DFT results

a Nb(100)/Ca2Ta2O7(100) junction was studied in r²SCAN+rVV10, where its shortest distance across equals 2.04 Å and its interface dipole equals 0.51 eV.